Simulation summary

According to DFT (r2SCAN), rhombohedral Ni₃AgZn₄ (No. 166) has a volume of the unit cell (hexagonal axes) of 301.2 Å³ and a number of formula units Z of 3. At the PET-MAD-S 1.6+D3(BJ) (machine-learned potential) level, rhombohedral Cs₃MoO₃F₃ (No. 146) shows a volume of the unit cell (hexagonal axes) of 637.4 Å³ and a number of formula units Z of 3. According to hybrid DFT (HSE06), tetragonal Cd₃BeTe₄ (No. 121) has a volume of the unit cell (16 atoms) of 504.8 Å³. At the DFT (r2SCAN) level, monoclinic U₃Ni₂P₄ (No. 12) shows a volume of the unit cell of 321.8 Å³ and a number of formula units Z of 2.